Crystal & Space group & Theory & Remark & Result \\
\hline
tetragonal TlInBi$_2$ & P4/mmm & MACE-MPA-0 (machine-learned potential) & - & volume of the unit cell 124.3 Å³; number of formula units Z 1 \\
monoclinic PdNiSi$_2$ & P2$_1$/m & r2SCAN meta-GGA & - & volume of the unit cell (8 atoms) 107.1 Å³; volume per atom 13.38 Å³ \\
NiCuGaAl & F-43m & SevenNet-l3i5 (machine-learned potential) & - & volume of the unit cell 203.9 Å³; number of atoms in the cell 16; volume per atom 12.74 Å³ \\
Mg2AsP7 & P1 & PET-OMAD-S (machine-learned potential) & - & volume of the unit cell 197.2 Å³; number of formula units Z 1 \\
cubic SrAlO$_3$ & Pm$\bar{3}$m & HSE06 hybrid DFT & - & volume of the unit cell (5 atoms) 54.56 Å³ \\
cubic Li$_8$SO$_3$ & Pm$\bar{3}$m & DFT (PBEsol) & - & volume of the unit cell (Z = 1) 116.8 Å³ \\
cubic Mn & Im$\bar{3}$m & CHGNet 0.3.0 (machine-learned potential) & - & volume of the unit cell (2 atoms) 21.89 Å³ \\
monoclinic Pt$_5$B$_2$ & C2/c & r²SCAN+rVV10 & - & volume of the unit cell (28 atoms) 371.8 Å³ \\
alpha-Sb$_2$O$_3$ & - & MACE-MPA-0+D3(BJ) (machine-learned potential) & - & volume of the unit cell 1406 Å³; number of atoms in the cell 80 \\
orthorhombic GaOCl & Pca2$_1$ & HSE06+D3 & - & volume of the unit cell (12 atoms) 235.1 Å³ \\
cubic Zr$_4$Ag$_3$Pd$_5$Sn$_4$ & P$\bar{4}$3m & PET-OMat-S (machine-learned potential) & - & volume of the unit cell 301.4 Å³; number of formula units Z 1 \\
cubic BaSrTi$_2$O$_6$ & Fm$\bar{3}$m & DFT (PBEsol) & - & volume of the unit cell (40 atoms) 486.5 Å³ \\
hexagonal LaN & P6$_3$/mmc & HSE06 hybrid DFT & - & volume of the unit cell (Z = 2) 85.19 Å³ \\
rhombohedral Ni$_3$In$_2$Se$_2$ & R$\bar{3}$m & DFT (PBEsol) & - & volume of the unit cell (hexagonal axes, Z = 3) 348.6 Å³ \\
rhombohedral In$_7$P$_4$As$_3$ & R3m & PET-OMAD-S (machine-learned potential) & - & volume of the unit cell (hexagonal axes) 1117 Å³; number of atoms in the cell 42 \\
orthorhombic RbTlTe & Pnma & PET-OMat-S (machine-learned potential) & - & volume of the unit cell (12 atoms) 544.1 Å³ \\
rhombohedral ZnGaPS & R3m & optB86b-vdW & - & volume of the unit cell (hexagonal axes, 24 atoms) 484.8 Å³; volume per atom 20.20 Å³ \\
Heusler ScPd$_2$Ga & - & r2SCAN meta-GGA & - & volume of the unit cell 254.4 Å³; number of atoms in the cell 16 \\
tetragonal LiCoAs & P4/nmm & SevenNet-0 (machine-learned potential) & - & volume of the unit cell (Z = 2) 86.43 Å³ \\
rhombohedral GaBAsSb & R3m & r²SCAN+rVV10 & - & volume of the unit cell (hexagonal axes) 236.0 Å³; number of atoms in the cell 12 \\
Y2ScGaO6 & R3 & MACE-MPA-0 (machine-learned potential) & - & volume of the unit cell (hexagonal axes, 30 atoms) 388.8 Å³; volume per atom 12.96 Å³ \\
orthorhombic SnGeSi$_6$O$_{16}$ & Fmmm & AM05 & - & volume of the unit cell 829.2 Å³; number of atoms in the cell 96 \\
orthorhombic MnFePtNi$_5$ & Immm & DFT (PBEsol) & - & volume of the unit cell (Z = 2) 183.1 Å³ \\
hexagonal Tl$_3$MnO$_4$ & P6$_3$ & r²SCAN+U & - & volume of the unit cell (16 atoms) 335.4 Å³ \\
tetragonal RhIrAl$_2$ & P4/mmm & r2SCAN meta-GGA & - & volume of the unit cell (4 atoms) 53.24 Å³ \\
tetragonal Pt$_8$PTe$_7$ & P$\bar{4}$m2 & r2SCAN meta-GGA & - & volume of the unit cell 410.4 Å³; number of atoms in the cell 16 \\
rhombohedral Cr$_3$SnS$_8$ & R$\bar{3}$m & r2SCAN meta-GGA & - & volume of the unit cell (hexagonal axes) 716.4 Å³; number of atoms in the cell 36 \\
tetragonal ordered Mg$_{0.5}$Zn$_{0.5}$O & P4/nmm & r2SCAN meta-GGA & - & volume of the unit cell (8 atoms) 76.21 Å³ \\
hexagonal RbAg$_5$ & P6/mmm & PET-MAD-S 1.6 (machine-learned potential) & - & volume of the unit cell (Z = 1) 136.4 Å³ \\
K4HfSe4 & P42/nmc & r²SCAN+rVV10 & - & volume of the unit cell 612.7 Å³; number of formula units Z 2 \\
B8 FeO & P6$_3$/mmc & PET-OMat-S (machine-learned potential) & doubtful: it relaxed to a cell whose proportions differ from the given one's by over 8% & volume of the unit cell (4 atoms) 42.47 Å³ \\
tetragonal Ga$_2$AlPAs$_2$ & I$\bar{4}$m2 & r²SCAN+D3(BJ) & - & volume of the unit cell 261.8 Å³; number of formula units Z 2 \\